First-principles data

NbZnIn2 (P4/mmm) was studied in PBEsol+DMFT, where its γ equals 7.496 mJ/(mol K²).
hexagonal Mo3GaC2 (No. 194) (fixed Cr3GaC2 cell) was studied in PBEsol+DMFT, where its γ equals 8.370 mJ/(mol K²).